First-principles data

According to PET-MAD-S 1.6 (machine-learned potential), InCu (P6_3/mmc) (P = 10 GPa) has a lowest ω_opt(Γ) (< 0 if imaginary) of 123.9 cm-1.

At the HISS level, NbPd2Cu (P4/mmm) (remark: doubtful: it relaxed to a cell whose proportions differ from the given one's by over 8%) shows a lowest ω_opt(Γ) (< 0 if imaginary) of 113.4 cm-1.